Simulation summary

Experimentally, MgB4 (Pnma) has a formation enthalpy of -105.1 kJ/mol, or -0.2179 eV/atom (298 K). According to LDA, magnesium tetraboride (MgB4) [Pnma, No. 62] has a formation enthalpy of -0.15 eV atom⁻¹.